DFT results

* Ga3 In5 Se6 Te2 (Cm), sheet, 2-layer slab: HSE06+D3 (remark: doubtful) surface ionization energy 5.9 eV
* Bi1 Ca1 Cl1 O2 (P2₁/m), (010) surface plane, 10.2 Å thick: HSE06 surface ionization energy 6.1 eV
* Mg1 Nb2 S4 (Pnnm), (100) surface plane, half a plane of MgNb₂ termination above 2 S, 2 S, MgNb₂ and 2 S, from the bulk band edges: r²SCAN surface ionization energy 4.1 eV
* Ba3MgPtO6 (R-3c), (01-12) surface, ending in O over BaMg, from the bulk band edges: HSE06 surface ionization energy 4.6 eV
* La4 Li1 Mo1 O12 Re2 (P-1), (112) surface plane: r²SCAN surface ionization energy 3.6 eV
* As4 Ga2 Si1 Zn1 (I-42m), (101) surface plane, half a plane of Zn termination above As, from the bulk band edges: r²SCAN surface ionization energy 4.9 eV
* ordered Ge₀.₇₅Si₀.₂₅O₂ (P3₂21), (20-21) surface plane, O termination above 3 O, from the bulk band edges: r²SCAN surface ionization energy 9.6 eV
* copper(I) azide (CuN₃) (I4₁/amd), (110) surface plane, N termination above CuN, from the bulk band edges: r2SCAN+rVV10 surface ionization energy 4.7 eV